Cr2S3Se (P3m1); PET-OMat-S+D3(BJ) (machine-learned potential); unit cell volume: 95.74 Å³; number of formula units Z: 1; volume per atom: 15.96 Å³
W2Co2Ni3 (Cmmm); EAM (force field); unit cell volume: 178.1 Å³; number of formula units Z: 2
MnFe2Sn3 (Cmmm); r²SCAN; unit cell volume: 225.5 Å³; number of formula units Z: 2
ZnSbSe (Pmn21); DFT-LDA; unit cell volume (Z = 2): 133.3 Å³